First-principles data

Calculations on Pd9Fe2Ta [P4/mmm, #123] with r2SCAN yield a magnetic moment of 0.00 μB per formula unit.
With r2SCAN+rVV10, we obtain for PuPbTe2 [R-3m, #166] a magnetic moment of 6.0 μB per formula unit.
Calculations on EuBiO5N [Cm, #8] with r2SCAN yield a magnetic moment of 7.00 μB per formula unit.
Calculations on TlF3 [Pm-3m] with r2SCAN yield a magnetic moment of 0.00 μB per formula unit.
With r2SCAN, we obtain for AuIrSc4 [P4/mmm, #123] (remark: doubtful: a missing or small moment may come from starting with too little spin, or none) a magnetic moment of 0.00 μB per formula unit.
With r2SCAN, we obtain for WHfBaKO6 [F-43m, #216] a magnetic moment of 0.00 μB per formula unit.
Calculations on NbCsSe2 [P6_3/mmc, #194] with r2SCAN+rVV10 yield a magnetic moment of 0.00 μB per formula unit.
Calculations on CrTaTi4Si4 [P3m1, #156] with HSE06 (remark: another spin order may be lower) yield a magnetic moment of 3.40 μB per formula unit.
Calculations on NaBaH3 [Imma] with r2SCAN yield a magnetic moment of 0.00 μB per formula unit.
Calculations on HfMn2Al4 [I4/mmm] with HSE06 (remark: another spin order may be lower) yield a magnetic moment of 5.85 μB per formula unit.
With r2SCAN, we obtain for IrFe3Ti4 [P4/mmm, #123] (remark: doubtful) a magnetic moment of 0.98 μB per formula unit.
With r2SCAN+rVV10, we obtain for InScS2 [R-3m, #166] a magnetic moment of 0.00 μB per formula unit.
Calculations on LaSCl [P4/nmm, #129] with r2SCAN yield a magnetic moment of 0.00 μB per formula unit.
With r2SCAN+rVV10, we obtain for Cs2PtZnBi2 [P-4m2] a magnetic moment of 0.00 μB per formula unit.
With PBEsol, we obtain for Al2ThLa [Pmmn, #59] a magnetic moment of 0.00 μB per formula unit.
Calculations on MoY3O6 [R-3, #148] with PBEsol (remark: other calculations of this phase find no net moment) yield a magnetic moment of 3.0 μB per formula unit.
Calculations on TlOsSc2 [Fm-3m, #225] with r2SCAN yield a magnetic moment of 0.00 μB per formula unit.
With r2SCAN, we obtain for TlSc3N [Pm-3m, #221] a magnetic moment of 0.00 μB per formula unit.
With r2SCAN+rVV10, we obtain for Sc14BiAcTe14 [Cmcm, #63] a magnetic moment of 0.00 μB per formula unit.
With PBEsol, we obtain for Co3Mn [R-3m, #166] (remark: doubtful) a magnetic moment of 2.67 μB per formula unit.
With r2SCAN+rVV10, we obtain for Cu2TlAsS4 [I-42m, #121] a magnetic moment of 0.00 μB per formula unit.
With r2SCAN+rVV10, we obtain for K2Ga2O(BO3)2 [P321] a magnetic moment of 0.00 μB per formula unit.
With r2SCAN+rVV10, we obtain for Na2PtO6H6 [P-3, #147] a magnetic moment of 0.00 μB per formula unit.
With r2SCAN, we obtain for In12Ir5 [P4/mmm, #123] a magnetic moment of 0.00 μB per formula unit.